First-principles data

DFT (r2SCAN) run on TiVCoB2 [Cmmm] finished: density = 5.99 g/cm³, energy above competing phases = 34 meV/atom, cohesive energy = 6.04 eV/atom, states at Fermi level = 0.32 per eV per atom
DFT (PBE) run on Zr2AsO2 [P63/mmc] finished: density = 6.36 g/cm³, energy above competing phases = 191 meV/atom, cohesive energy = 6.65 eV/atom, states at Fermi level = 0.41 per eV per atom
DFT (PBEsol) run on defect chalcopyrite mercury thiogallate finished: density = 5.005 g/cm³, lattice constant a = 5.511 Å, lattice constant c = 10.23 Å, mean distance from the Hg site to its 4 nearest neighbours = 2.539 Å [measured: density 5 g/cm³ (defect chalcopyrite), a = 5.507, c = 10.23 Å (defect chalcopyrite, 298 K)]
DFT (PBEsol) run on Zr2VB6 [R-3m, rhombohedral] finished: density = 5.882 g/cm³, mean distance to the nearest neighbour = 1.991 Å, lattice constant a = 5.360 Å, lattice constant c = 10.15 Å, mean distance from Zr to its 12 nearest neighbours = 2.464 Å, mean distance from V to its 12 nearest neighbours = 2.455 Å
r2SCAN+rVV10 run on Th2AlH5 [I4/mcm, tetragonal] finished: density = 8.65 g/cm³, energy above competing phases = 156 meV/atom, cohesive energy = 3.92 eV/atom, states at Fermi level = 0.11 per eV per atom
DFT (r2SCAN) run on Li4SnS3 [Pmmn, orthorhombic] finished: density = 2.73 g/cm³, energy above competing phases = 80 meV/atom, cohesive energy = 3.48 eV/atom
r2SCAN+rVV10 run on Hg2As2O3 [I2_13, cubic] finished: density = 6.69 g/cm³, energy above competing phases = 122 meV/atom, cohesive energy = 3.11 eV/atom, states at Fermi level = 0.01 per eV per atom
DFT (r2SCAN) run on W2Tc2Al11 [P-1, triclinic] finished: density = 6.22 g/cm³, energy above competing phases = 19 meV/atom, cohesive energy = 4.87 eV/atom, states at Fermi level = 0.13 per eV per atom
DFT (r2SCAN) run on CsNb3S6 [P6_3/mcm, hexagonal] finished: density = 3.80 g/cm³, cohesive energy = 5.19 eV/atom, states at Fermi level = 0.53 per eV per atom
r2SCAN+rVV10 run on ordered Ba2SbI0.5Cl0.5 [R-3m, rhombohedral] finished: density = 4.73 g/cm³, energy above competing phases = 44 meV/atom, cohesive energy = 3.96 eV/atom
r2SCAN+rVV10 run on CsNi2AuSe4 [Cmmm, orthorhombic] finished: density = 5.71 g/cm³, energy above competing phases = 61 meV/atom, cohesive energy = 3.64 eV/atom
DFT (r2SCAN) run on ScMg2Ni6B2P [R-3m] finished: density = 5.98 g/cm³, energy above competing phases = 33 meV/atom, cohesive energy = 4.79 eV/atom, states at Fermi level = 0.44 per eV per atom